Computed values

| crystal | symmetry | case | functional | remark | result |
|---|---|---|---|---|---|
| langasite-type TaGa3Sr3Si2O14 | - | - | r2SCAN | - | electron mass m* in the basal (ab) plane 1.1 m₀; electron mass parallel to the c-axis 0.41 m₀ |
| Ni4Pt5 | C2/m | - | r2SCAN + SOC | - | spin-only magnetisation 0.54 T |
| bilayer with MoTeS on top of Mo0.25W0.75Se2 | - | - | HSE06 with r2SCAN's spin-orbit shift | - | calculated energy gap of the bottom layer 1.741 eV; calculated energy gap of the top layer 1.490 eV |
| monoclinic V4CoNiO12 | C2 | - | r2SCAN+U | without scattering by spins | κ_L along a at 300 K (BTE, r2SCAN+U) 3.92 W m⁻¹ K⁻¹; lattice contribution to the thermal conductivity along b at 300 K (Peierls–Boltzmann equation, r2SCAN with a Hubbard U correction) 2.41 W m⁻¹ K⁻¹; r²SCAN+U Boltzmann transport lattice thermal conductivity κ_lat along [001] at 300 K 2.28 W m⁻¹ K⁻¹; r2SCAN+U Boltzmann-transport lattice thermal conductivity κ_l along the highest-κ direction at 300 K 3.92 W m⁻¹ K⁻¹; r2SCAN+U BTE mean phonon thermal conductivity at 300 K neglecting phonon-isotope scattering 2.80 W m⁻¹ K⁻¹ |
| orthorhombic CSe2 | Pbcn | - | HSE06+BSE | - | E_B of the lowest-lying direct exciton 1.952 eV |
| a-Al0.71Lu0.14Mg0.1La0.05O1.45 | - | - | r2SCAN | a learned potential made the glass | zero-frequency dielectric constant 9.655 |
| monoclinic Zn11CuTi | C2/m | - | r2SCAN | - | titanium 3d occupation number per atom 3.3; DOS-weighted average of E − E_F over occupied Ti 3d states -1.16 eV; copper 3d occupation number per atom 9.8; DOS-weighted average of E − E_F over occupied Cu 3d states -3.65 eV; zinc 3d occupation number per atom 10; DOS-weighted average of E − E_F over occupied Zn 3d states -7.85 eV |
| LaPdPb | P63mc | - | PBEsol | - | formation enthalpy -0.70 eV atom⁻¹ |
| MgCdSSe | P3m1 | - | r2SCAN | without LO-TO splitting | top zone-centre optical mode 308 cm^-1 |
| NaAgS2O3·H2O | Pc | - | r2SCAN + SOC | - | valence-band spin splitting 58 meV; k-linear spin-splitting coefficient of the valence band 0.41 eV Å; spin splitting of the conduction band 0.00 meV |
| cubic Laves phase ScNi2 (100) deposited on hexagonal NiSb (0001) | - | - | r2SCAN+rVV10 | - | shortest interfacial contact distance 2.32 angstrom; work function of the film minus that of the substrate -0.77 eV |
| monoclinic C9H7NO4Zn | C2/c | - | r2SCAN+rVV10 | - | hull distance 161 meV atom⁻¹; cohesive energy 5.18 eV atom⁻¹; density 2.19 g cm⁻³ |
| tetragonal MnBaGe | P4/nmm | at a pressure of 1 GPa | SevenNet-l3i5 (machine-learned potential) | doubtful: it relaxed to a cell whose proportions differ from the given one's by over 8% | lowest zone-center optical phonon frequency (negative if imaginary) 66.17 cm^-1 |
| trigonal Pb3Sn3Si2 | P3m1 | ε_biax = -0.5% in the (0001) plane | PET-OMat-S (machine-learned potential) | - | lowest zone-center optical phonon frequency (negative if imaginary) 13.56 cm^-1 |
| ZnInSn2 | P4/mmm | - | r2SCAN | - | interband imaginary permittivity ε″ at 0.5 eV 105; interband imaginary permittivity ε″ at 0.75 eV 93; interband imaginary permittivity ε″ at 1 eV 87; interband imaginary permittivity ε″ at 1.25 eV 66; interband imaginary permittivity ε″ at 1.5 eV 42; interband imaginary permittivity ε″ at 2 eV 21 |
| Si | - | H-Sb pair (H_i–Sb_Si) | HSE06 | - | metastable double donor level (+2/+1) above E_v 0.64 eV; metastable double donor level (+2/+1) below E_c 0.50 eV |
| monoclinic HgCu2SiSe2S2(100) | C2 | terminated by half a layer of Cu, with Se beneath, from the bulk band edges | r2SCAN | - | CBM depth below vacuum 4.38 eV |
| orthorhombic PtPdCa | Imma | - | r2SCAN | - | interband imaginary permittivity ε″ at 0.5 eV 56; interband imaginary permittivity ε″ at 0.75 eV 37; interband imaginary permittivity ε″ at 1 eV 25; interband imaginary permittivity ε″ at 1.25 eV 31; interband imaginary permittivity ε″ at 1.5 eV 33; interband imaginary permittivity ε″ at 2 eV 14 |
| rhombohedral NiCl2 (0001) deposited on cubic Si (111) | - | - | r2SCAN+rVV10 | - | shortest interfacial contact distance 3.35 angstrom |
| molybdenite (MoS2) | P63/mmc | vacancy-N pair (VS–NS) | HSE06 | - | donor level (+1/0) above E_v 0.21 eV; donor level (+1/0) below E_c 1.23 eV; acceptor level (0/−1) above E_v 0.69 eV; acceptor level (0/−1) below E_c 0.75 eV |
| orthorhombic Ag2O3 | Fdd2 | temperature: 300, mass of: O, mass: 108.0 | Boltzmann equation in the hybrid HSE06, with O's mass set to 108 | - | wave-like tunneling fraction of κ_L at 300 K from the HSE06 Boltzmann transport equation with one element's atomic mass altered 2.23 %; Γ_4ph/Γ_total of heat-carrying modes (300 K, BTE, HSE06, modified mass for one element) 4.1 %; MFP above which phonons carry half of the heat at 300 K (HSE06 Boltzmann transport, mass of one element altered) 90.2 nm; lattice thermal conductivity along the a axis at 300 K from the Boltzmann transport equation using HSE06, with the mass of one element altered 11.82 W m⁻¹ K⁻¹; b-axis lattice thermal conductivity κ_lat at 300 K with mass substitution on one element (HSE06, phonon BTE) 11.25 W m⁻¹ K⁻¹; lattice thermal conductivity along the c axis at 300 K (BTE, HSE06) with the atomic mass of one element altered 6.14 W m⁻¹ K⁻¹ |
| Pd4SnSb | Pnma | - | r2SCAN | - | mean atoms-in-molecules (AIM) basin volume for Pd 17.2 Å3; mean atoms-in-molecules (AIM) basin volume for Sn 16.7 Å3; mean atoms-in-molecules (AIM) basin volume for Sb 17.5 Å3 |
| tetragonal CdAu2SiTe4 | I-4 | - | PET-OMat-S (machine-learned potential) | - | formation enthalpy -0.13 eV atom⁻¹ |
| monoclinic Pt3NiSi4 | P21/m | - | r2SCAN | - | u_rms(Ni) along a at 298 K 0.074 angstrom; square root of the b-axis mean-square displacement of Ni at 298 K 0.088 angstrom; u_rms of Ni along c at 298 K 0.071 angstrom; u_rms(Pt) along a at 298 K 0.064 angstrom; square root of the b-axis mean-square displacement of Pt at 298 K 0.077 angstrom; u_rms of Pt along c at 298 K 0.063 angstrom |